Computed values

compound	space group	method	result
RhCuAl₃	I4mm	PBEsol	cell volume V 136.9 Å³; number of formula units Z 2; volume per atom 13.69 Å³
Cd5SSe4	I-4	PET-OMAD-S (machine-learned potential)	cell volume V (20 atoms) 548.4 Å³
AlVO₄	P4̄2₁m	PBE	cell volume V (12 atoms) 118.9 Å³; volume per atom 9.906 Å³
CSi₃	R3̄	GFN1-xTB (tight binding)	cell volume V (hexagonal axes) 350.7 Å³; number of formula units Z 6
Y₂TaReB₈	Pmc2₁	r²SCAN	cell volume V 255.6 Å³; number of formula units Z 2; volume per atom 10.65 Å³
Cs₃NpBr₆	P2₁/c	r2SCAN+rVV10	cell volume V (20 atoms) 866.4 Å³
K₅CuS₃	P6̄2m	PBE	cell volume V 295.1 Å³; number of formula units Z 1
CoNi₂Ga₃	P4/mmm	SevenNet-0 (machine-learned potential)	cell volume V (Z = 1) 73.21 Å³